Calculated properties

When PdEu₂BaO₅ (space group P4/mbm, #127) is calculated with r2SCAN meta-GGA, the mean Bader basin volume (Ba) is 22.6 Å³, the mean Bader basin volume (Eu) is 14.5 Å³, the mean Bader basin volume (Pd) is 16.1 Å³ and the mean Bader basin volume (O) is 12.6 Å³.
When EuB₃H₁₂ (space group Fm3̄c, #226) is calculated with r2SCAN meta-GGA, the mean Bader basin volume (Eu) is 16.0 Å³, the mean Bader basin volume (B) is 3.5 Å³ and the mean Bader basin volume (H) is 9.8 Å³.